DFT results

KLi2F3 (Immm, #71) | DFT (PBEsol) | unit-cell volume: 137.5 Å³ | number of formula units Z: 2
BiSb3Te6 (Cm, #8) | SevenNet-l3i5+D3(BJ) (machine-learned potential) | cell volume V (Z = 2): 639.0 Å³
BaAl2 (P4/nmm, #129) | r2SCAN meta-GGA | unit-cell volume (Z = 2): 175.9 Å³ | volume per atom: 29.32 Å³
Pd5Ag (P4/mmm, #123) | DFT-LDA | volume of the unit cell (6 atoms): 86.81 Å³ | volume per atom: 14.47 Å³
caesium perchlorate (R3m, #160) | HSE06 hybrid DFT | unit cell volume (hexagonal axes, Z = 3): 364.1 Å³
TaMo3Te8 (Imm2, #44) | r2SCAN+rVV10 | unit-cell volume (Z = 2): 626.5 Å³
LaO2 (I41/amd) | SevenNet-l3i5 (machine-learned potential) | unit-cell volume: 257.2 Å³ | number of formula units Z: 4
Mg2AgInSe4 (I-42m, #121) | TPSSh | cell volume V (16 atoms): 439.6 Å³ | volume per atom: 27.47 Å³
ordered Al0.75In0.25P (P-43m, #215) | DFT (PBEsol) | unit cell volume: 172.7 Å³ | number of atoms in the cell: 8
Zr2Sn3S4Se6 (P3m1, #156) | rev-vdW-DF2 | cell volume V (15 atoms): 369.8 Å³
PdCuMg2 (P4/mmm, #123) | HSE06 hybrid DFT | cell volume V (4 atoms): 63.39 Å³
ordered Sc0.5Al0.5YN2 (R-3m, #166) | r2SCAN meta-GGA | cell volume V (hexagonal axes, 24 atoms): 293.6 Å³ | volume per atom: 12.23 Å³
Pt2RhAl (P4/mmm, #123) | HISS | unit-cell volume: 56.26 Å³ | number of atoms in the cell: 4 | volume per atom: 14.06 Å³
In2Ga2AsSb3 (R-3m, #166) | r2SCAN meta-GGA | unit cell volume (hexagonal axes): 591.2 Å³ | number of formula units Z: 3
ScMnCoGe2 (I-4m2, #119) | r2SCAN meta-GGA | cell volume: 154.5 Å³ | number of atoms in the cell: 10
Pb2SnTiO6 (P4/mmm, #123) | DFT (PBE) | volume of the unit cell (10 atoms): 134.8 Å³